DFT results

MS2 gives molybdenum monoarsenide (#109) a unit cell volume (8 atoms) of 127.4 Å³ and a volume per atom of 15.93 Å³.

r2SCAN+rVV10 predicts that LaMn4Se8 (R-3m) has a unit cell volume (hexagonal axes, Z = 3) of 990.2 Å³.

PET-OMAD-S (machine-learned potential) predicts that AgInSnSe4 (#74) has a cell volume V of 714.4 Å³, a number of atoms in the cell of 28 and a volume per atom of 25.52 Å³.

r2SCAN+U predicts that Li5V2Si2O10 (#25) has a conventional cell volume of 190.2 Å³ and a number of formula units Z of 1.